At the r²SCAN+rVV10 level, C18H24I2 (P-1, no. 2) shows an electron effective mass along a direction 2° from [1−10] of 1.2 m_0, an electron effective mass along a direction 7° from [11−1] of 7.4 m_0 and an electron effective mass along a direction 7° from [111] of 11 m_0.
According to r²SCAN+rVV10, Cs2NbCl4F2 (C2/m, no. 12) has a me*[010] of 15 m_0 and a me*[100] of 17 m_0.